Simulation summary

Calculations on Zn6TeS5 (P31m) with PET-OMat-S+D3(BJ) (machine-learned potential) yield a conventional cell volume of 249.2 Å³ and a number of formula units Z of 1.
Calculations on MoN2 (P-6m2) with OFR2 yield a unit-cell volume of 28.36 Å³ and a number of formula units Z of 1.